| Formula | Symmetry | Case | Functional | Result |
|---|---|---|---|---|
| LaSb(100) [Fm-3m] on LiO(10-12) [P63/mmc] | - | - | r2SCAN+rVV10 | minimum atom–atom distance between film and substrate 2.07 Å; interface dipole (ID) -0.36 eV |
| Ca4Ni3Cu | #25 | - | r²SCAN | mean Bader effective charge QB of Ca 1.28 e; mean Bader effective charge QB of Ni -1.31 e; mean Bader effective charge QB of Cu -1.21 e |
| Sc4CS3 | #139 | - | r²SCAN | heat of formation -1.8 eV atom⁻¹ |
| BaMnO2Br | #63 | temperature: 300 K | r2SCAN+U | cubic anharmonicity of the forces at classical thermal amplitudes as a percentage of the harmonic term 18; % of heat-carrying phonon scattering from 4ph processes 17; percentage contribution of tunneling to thermal conductivity 4 |